Computed values

Within r2SCAN meta-GGA, MgTi2N3 (magnesium titanium nitride) (P-3m1, #164) is found to have a formation energy per atom of -1.70 eV/atom.

Within r2SCAN meta-GGA, TaSnSb (tantalum tin antimonide) (Fddd, #70) is found to have a real part of the dielectric constant at a wavelength of 633 nm of 12 and an Im(ε) at 633 nm of 25.

Within r²SCAN with spin–orbit coupling, LaAgPb intermetallic (P6_3mc, #186) (remark: The undoped crystal's own electrons and holes change the coefficient by 10 μV/K or more up to 10²⁰ per cm³ at 300 K, up to 10²⁰ at 600 K and up to 10²⁰ at 900 K, and the second set's often at heavier doping and lower temperature too. Those values, of which some even have their sign reversed, hang on the overlap, and on giving electrons and holes the same relaxation time. r2SCAN can close a real gap) is found to have an intrinsic carrier density at 300 K of 9.8e+19 cm^-3, an intrinsic carrier density at 600 K of 1.3e+20 cm^-3 and an intrinsic carrier density at 900 K of 2e+20 cm^-3.

Within r²SCAN+rVV10, CdP2(100)/Y2O3(110) is found to have a work of separation per unit area of 1.02 J m-2, a shortest film–substrate distance of 2.24 angstrom and a potential step due to the interface dipole of 1.47 eV.

Rb2Tl2Te2S (C2/m, #12) was studied in r²SCAN+rVV10, where its formation energy per atom equals -0.73 eV/atom.

Within HSE06 hybrid DFT, a V_O center in melt-quenched amorphous Zr0.1818Al0.1818O0.6364 (mean value for the sites sampled) (remark: this method missed its lab check; a learned potential made the glass; only 1 of 6 sites gave a value) is found to have a -1 → -2 charge transition level above the valence band top, atoms fixed in the relaxed structure of charge state -1 of 5.40 eV and an E_c − E_vert(-1→-2) of -0.42 eV.

Within r²SCAN+rVV10 with HSE06 band edges, the NaCl(100)/Ba2ZnO3(001) heterointerface, lattice match 2 is found to have a valence band offset (NaCl relative to Ba2ZnO3) of -1.80 eV and a conduction band offset (NaCl relative to Ba2ZnO3) of 0.420 eV.

Pt2TiTeSe5 (Cm) was studied in HSE06 hybrid DFT, where its calculated band-gap energy equals 0.00 eV.

Within r2SCAN meta-GGA, ZnGaON (Pmc21) (at 600 K) is found to have a lattice thermal conductivity κ_L of 16 W/m-K, a lattice thermal conductivity without isotope scattering of 17 W/m-K, a lattice thermal conductivity at a crystallite size of 100 nm of 8.7 W/m-K, a phonon thermal diffusivity of 5.0 mm²/s, a volumetric specific heat at constant volume of 3.28 MJ/(m³ K) and a C_v-weighted anharmonic phonon linewidth as % of frequency of 2.4.

KYO2 (potassium yttrium oxide) (R-3m, #166) was studied in r2SCAN meta-GGA, where its band gap E_g neglecting spin-orbit coupling (r2SCAN) equals 4.55 eV.

Mg4RhAgAu2 intermetallic (R-3m, #166) was studied in r2SCAN meta-GGA, where its d_NN(Mg–Au) equals 2.73 angstrom, its d_NN(Mg–Rh) equals 2.73 angstrom and its d_NN(Mg–Ag) equals 2.81 angstrom.

Within r2SCAN meta-GGA, YCo6Ge6 (yttrium cobalt germanide) (Immm, #71) is found to have a number of electrons in occupied 4d states per Y atom of 2.5, a band center ε_4d − E_F of occupied Y states of -3.88 eV, a number of electrons in occupied 3d states per Co atom of 8.0, a band center ε_3d − E_F of occupied Co states of -1.96 eV, a number of electrons in occupied 4s states per Ge atom of 1.4 and a band center ε_4s − E_F of occupied Ge states of -9.33 eV.

Y3AgGa3 intermetallic (C2/m, #12) was studied in r2SCAN meta-GGA, where its electric field gradient V_zz at Ag equals 6.96 ×10²¹ V/m² and its Ag quadrupolar asymmetry parameter η_Q equals 0.09.

Within DFT-LDA, FePdB2 (iron palladium boride) (Imma, #74) (FM state) (remark: doubtful: it includes the strain energy of another functional's geometry) is found to have a formation energy per atom of -0.19 eV/atom.

Within r²SCAN+rVV10, melt-quenched amorphous In0.1667Ga0.1667Zn0.0833O0.5833 (remark: a learned potential made the glass) is found to have a specific mass of 6.03 g/cm³.

The (11-20) surface plane of Ta2WN3 (tantalum tungsten nitride) (P-6m2, #187) (film thickness 7.3 Å) was studied in r²SCAN+SOC, where its DOS near E_F (about ±0.2 eV) equals 0.416 states/eV per atom.